HSE06+SOC run on NaNbS2 (P63/mmc) finished: Sa (undoped, 900 K) = 26 uV/K
r²SCAN+rVV10 run on K5CuO2S (P4/mmm) finished: absolute value of the nuclear quadrupole coupling constant of oxygen = 3.51 MHz, frequency of the uppermost O NQR line = 1.05 MHz, sulfur electric field gradient (Vzz) = -0.41 ×10²¹ V/m², asymmetry parameter of the electric field gradient at S = 0.00, absolute value of the nuclear quadrupole coupling constant of sulfur = 0.696 MHz, frequency of the uppermost S NQR line = 0.348 MHz